DFT results

Calculations on HoB2 (holmium diboride) (P6/mmm) with optB86b-vdW yield a unit cell volume of 35.46 Å³, a number of atoms in the cell of 3 and a volume per atom of 11.82 Å³.